DFT results

Calculations on Lu11Y5O24 in C2 with r2SCAN meta-GGA yield an average ħω_LO of 71 meV.
Calculations on KHoS2 in R-3m with r²SCAN+rVV10 and r²SCAN yield an average ħω_LO of 36 meV.
With r2SCAN meta-GGA, we obtain for TaMnFeGe in F-43m an average ħω_LO of 42 meV.
With r²SCAN+rVV10 and r²SCAN, we obtain for orthorhombic K2P3 in Fddd an average ħω_LO of 21 meV.
With r²SCAN+rVV10 and r²SCAN, we obtain for monoclinic BaAg2SiSe2S2 in C2 an average ħω_LO of 20 meV.